First-principles data

hexagonal ScIrAl (#189) by LDA -> N(E) within ~0.2 eV of E_F 0.659 states/eV per atom
monoclinic Ca2ZnAsN (#11) by Boltzmann equation in the hybrid HSE06 -> κ_C/(κ_P + κ_C) at room temperature (phonon BTE, HSE06) 4.86 %, max-to-min anisotropy ratio of the phonon thermal conductivity at room temperature from HSE06 BTE calculations 1.81, smallest principal value of the HSE06 BTE lattice thermal conductivity tensor at room temperature 2.66 W m⁻¹ K⁻¹, avg. phonon linewidth/frequency (300 K, BTE, HSE06) 2.27 %, average lattice thermal conductivity at room temperature from the Boltzmann transport equation (HSE06) 3.83 W m⁻¹ K⁻¹, directionally averaged HSE06 κ_L at room temperature with 50 nm grains 2.1 W m⁻¹ K⁻¹
orthorhombic SrCaZnP2 (#36), Ca-on-Sr antisite defect (Ca_Sr), at the allowed chemical potentials that minimize its formation energy by r2SCAN with HSE06 band edges -> formation energy E_f of the defect with charge 0 for a Fermi level at the top of the valence band 0.08 eV
hexagonal Ni3GeTe2 (#194) by a learned potential, on a structure that the potential relaxed and DFT didn't -> MLIP-relaxed volume (no DFT relaxation) 17.72 Å3/atom, energy of formation ΔE_f from a machine-learned interatomic potential at the geometry optimized with that potential rather than DFT -0.305 eV/atom, machine-learned force field energy above the hull of competing phases (MLFF-optimised geometry, not optimised by DFT) 17 meV per atom
4H-SiC (P63mc), vanadium (V, which isn't a vacancy) on Si's site next to interstitial C by HSE (remark: shallow levels aren't counted) -> highest stable charge state 3 e, lowest stable charge state q_min -1 e
Al2O3(0001) [R-3c] with a FeBO3(0001) [R-3c] overlayer by r2SCAN+rVV10 -> interface separation energy 1.43 J/m², shortest interatomic distance across the interface 1.41 Å, interface dipole barrier 0.0991 eV
BaLaBiNiO6 (P1), at 300 K by r2SCAN+U -> phonon frequency below which 50% of the heat is carried for a grain size of 100 nm 59 cm⁻¹, phonon frequency below which 90% of the heat is carried for a grain size of 100 nm 202 cm⁻¹
amorphous Pb24Ti17Te59 oxide by r2SCAN with HSE06's shift (remark: a learned potential made the glass) -> theoretical Tauc-plot optical bandgap 3.480 eV, index of refraction at 633 nm 2.236
half-Heusler YPdSb (F-43m), N on Sb's site, in the growth that favours it most by r2SCAN with HSE06 band edges -> formation energy E_f of the defect with charge 0 for a Fermi level at the top of the valence band 4.20 eV, formation energy E_f of the defect with charge -1 for a Fermi level at the top of the valence band 4.31 eV, formation energy E_f of the defect with charge -2 for a Fermi level at the top of the valence band 4.83 eV
Y2Hf4In3N3 (C2/c) by r²SCAN -> volume per atom 18 Å3/atom
RuZn6 (Fm-3m), interstitial H by r²SCAN -> M_tot(host cell + one H atom) − M_tot(host cell) 0.00 μ_B
orthorhombic MnNi2Ge3 (#65) by r²SCAN -> zz component of the Mn electric-field-gradient tensor in its principal axis system 4.08 ×10²¹ V/m², η of the EFG at Mn 0.84, absolute value of eQV_zz/h at the manganese nucleus 32.6 MHz, highest-frequency Mn NQR line 8.84 MHz, zz component of the Ni electric-field-gradient tensor in its principal axis system -2.40 ×10²¹ V/m², η of the EFG at Ni 0.58
tetragonal Mg2HfIn (#123) by r²SCAN -> elastic constant C11 122 GPa, elastic constant C12 66.5 GPa, elastic constant C13 41.4 GPa, elastic constant C33 119 GPa, elastic constant C44 59.5 GPa, elastic constant C66 68.2 GPa
monoclinic As2TeSe2 (#12) by r2SCAN+rVV10 -> hydrogenic donor ionization energy E_D 3.0 meV, hydrogenic donor radius 46.6 Å, static relative permittivity ε_r screening a point charge 53.2
hexagonal LaRhPdSn (#187) by r²SCAN -> Im ε_inter at ħω = 3 eV 8.5, Im ε_inter at ħω = 5 eV 7.9
rhombohedral Y8PtSb3Te4 (#166) by r2SCAN+rVV10 -> ΔE_f -1.5 eV/atom